compound & space group & theory & remark & result \\
\hline
Bi(OH)S & P2$_{1}$ & r²SCAN+D4 & - & volume of the unit cell (Z = 2) 126.3 Å³; volume per atom 15.79 Å³ \\
Y$_{2}$Co$_{5}$P$_{2}$ & P4/mmm & PET-OMat-S (machine-learned potential) & - & unit cell volume (9 atoms) 127.4 Å³; volume per atom 14.15 Å³ \\
CuZnH$_{3}$ & Pm$\bar{3}$m & DFT (PBE) & - & conventional cell volume 43.80 Å³; number of formula units Z 1 \\
Hf$_{2}$N & R$\bar{3}$m & PET-OMAD-S (machine-learned potential) & - & unit cell volume (hexagonal axes) 135.9 Å³; number of formula units Z 3 \\
LaCuP & P6$_{3}$/mmc & TM & - & unit-cell volume (Z = 2) 116.6 Å³; volume per atom 19.44 Å³ \\
GaAlAsSb & R3m & PET-OMAD-S (machine-learned potential) & - & conventional cell volume (hexagonal axes) 311.2 Å³; number of formula units Z 3; volume per atom 25.93 Å³ \\
Fe$_{2}$PBr & R$\bar{3}$m & PET-OMat-S (machine-learned potential) & - & conventional cell volume (hexagonal axes) 187.1 Å³; number of atoms in the cell 12; volume per atom 15.59 Å³ \\
Ir3Zn7 & C2/m & DFT (PBEsol) & - & unit cell volume (20 atoms) 269.4 Å³ \\
MnPd & P$\bar{6}$m2 & RPBE & not the ground state & unit cell volume (Z = 1) 31.90 Å³; volume per atom 15.95 Å³ \\
Mn$_{2}$Pd$_{4}$Au$_{3}$ & C2/m & DFT (r2SCAN) & - & cell volume 283.5 Å³; number of formula units Z 2 \\
K$_{4}$V$_{2}$O$_{7}$ & P$\bar{1}$ & DFT (r2SCAN) & - & unit cell volume 226.5 Å³; number of formula units Z 1 \\
AuIn2GaO5 & C2/m & DFT (r2SCAN) & - & volume of the unit cell 488.2 Å³; number of atoms in the cell 36 \\